cubic CuInNiZr (space group #216) by r²SCAN → volume of the unit cell (16 atoms) 252.7 Å³
Hg2Zn3SSe4 (space group R3m) by HSE → volume of the unit cell (hexagonal axes) 747.0 Å³, number of formula units Z 3
trigonal BrMgO6Tl (space group #149) by GGA-PBEsol → volume of the unit cell (9 atoms) 104.5 Å³
trigonal BaCl6Ni2 (space group #162) by r²SCAN+U → volume of the unit cell 231.8 Å³, number of formula units Z 1, volume per atom 25.76 Å³
rhombohedral AsCsI6Li2 (space group #148) by HSE → volume of the unit cell (hexagonal axes, Z = 3) 1290 Å³
Ga2BNAs2 (space group Cm) by GGA-PBEsol → volume of the unit cell (12 atoms) 187.3 Å³, volume per atom 15.60 Å³
orthorhombic hafnium dioxide (space group #31) by r²SCAN+D3(BJ)-ATM → volume of the unit cell (6 atoms) 66.57 Å³
tetragonal BaSbSr (space group #139) by r²SCAN+rVV10 → volume of the unit cell 483.0 Å³, number of formula units Z 4
HfTi3C4 (space group Cmmm) by r²SCAN → volume of the unit cell 172.2 Å³, number of formula units Z 2
Ba2Ag (space group Amm2) by MS-B86bl → volume of the unit cell (6 atoms) 293.6 Å³, volume per atom 48.93 Å³
cubic B2Ca3N4 (space group #199) by HSE → volume of the unit cell (Z = 4) 634.3 Å³
inverse perovskite InNTi3 by r²SCAN → volume of the unit cell (Z = 1) 73.75 Å³, volume per atom 14.75 Å³
Ti4InAlC2 (space group P-6m2) by r²SCAN → volume of the unit cell 115.5 Å³, number of formula units Z 1
Cu2CdGeS3Se (space group Cm) by HSE → volume of the unit cell (16 atoms) 334.1 Å³
tetragonal CrMnO6Sr2 (space group #123) by r²SCAN+U → volume of the unit cell 221.4 Å³, number of formula units Z 2
CaIr3Sn2 (space group P6/mmm) by r²SCAN → volume of the unit cell (6 atoms) 118.7 Å³
monoclinic PbSeSnTe (space group #5) by WC → volume of the unit cell 488.2 Å³, number of formula units Z 4, volume per atom 30.51 Å³
Ba4Ti2O7(O2) (space group P4/nmm) by r²SCAN+rVV10 → volume of the unit cell (Z = 2) 443.1 Å³
monoclinic Cd3In2MgSn2Sr2 (space group #5) by r²SCAN → volume of the unit cell 553.3 Å³, number of formula units Z 2
CsYZnSe3 (space group Cmcm) by HSE → volume of the unit cell 739.4 Å³, number of formula units Z 4
CdZn2Te3 (space group P63mc) by PBE+D3(BJ) → volume of the unit cell 360.2 Å³, number of formula units Z 2, volume per atom 30.02 Å³
rhombohedral gallium monotelluride (space group #160) by r²SCAN+rVV10 → volume of the unit cell (hexagonal axes) 364.3 Å³, number of atoms in the cell 12, volume per atom 30.36 Å³
Ir3Ge7-type trimolybdenum heptaantimonide by PBE+U → volume of the unit cell 1024 Å³, number of formula units Z 4
TiZn2 (space group P-3m1) by optB86b-vdW → volume of the unit cell (6 atoms) 88.71 Å³, volume per atom 14.78 Å³